DFT results

Ti2Sc6O13 (Cm)
functional: DFT-r2SCAN
cell volume: 533.0 Å³
number of atoms in the cell: 42

ZnSbCl7 (P21)
functional: r2SCAN+rVV10
cell volume: 467.5 Å³
number of atoms in the cell: 18

AuAsF8 (P-1)
functional: r2SCAN+D4
cell volume: 281.2 Å³
number of formula units Z: 2

NbScSr2O6 (I4/m)
functional: DFT-r2SCAN
cell volume (Z = 2): 263.1 Å³
volume per atom: 13.15 Å³

Zn4RhY (F-43m)
functional: WC
cell volume (24 atoms): 365.0 Å³

K2Ta2P3Cl3 (Amm2)
functional: WC
cell volume (20 atoms): 442.9 Å³
volume per atom: 22.14 Å³

GaPSe4 (P-42c)
functional: r2SCAN+D3(BJ)
cell volume: 330.9 Å³
number of formula units Z: 2
volume per atom: 27.58 Å³

InPd7 (I4/mmm)
functional: DFT-r2SCAN
cell volume: 246.7 Å³
number of formula units Z: 2

Al2B (P-3m1)
functional: DFT-r2SCAN
cell volume (78 atoms): 975.0 Å³

Zr4YSr23O32 (Cmmm)
functional: r2SCAN0
cell volume (120 atoms): 2048 Å³

palmierite-type Ba3Nb2O8 (R-3m)
functional: DFT-HSE06
cell volume (hexagonal axes): 681.1 Å³
number of formula units Z: 3
volume per atom: 17.46 Å³

zinc-blende GaN (F-43m)
functional: vdW-DF3-opt2
cell volume (8 atoms): 92.54 Å³

Mg2NiO3 (P-3m1)
functional: r2SCAN+rVV10
cell volume: 54.82 Å³
number of atoms in the cell: 6
volume per atom: 9.137 Å³

PdAgSb4 (P4/mmm)
functional: DFT-PBEsol
cell volume: 147.4 Å³
number of formula units Z: 1
volume per atom: 24.57 Å³

Au8NbTi (P4/m)
functional: DFT-PBEsol
cell volume: 167.4 Å³
number of formula units Z: 1
volume per atom: 16.74 Å³

Cr10WRe (C2/m)
functional: DFT-PBEsol
remark: doubtful: it relaxed to a cell whose proportions differ from the given one's by over 8%
cell volume (24 atoms): 286.4 Å³